intermetallic Mg14ZrGa (space group Amm2) was studied in r²SCAN, where its electrons outside the atoms per formula unit equals 0.89.
intermetallic Ca5Sn2Bi (space group I4/mcm) was studied in r²SCAN, where its electrons outside the atoms per formula unit equals 0.36.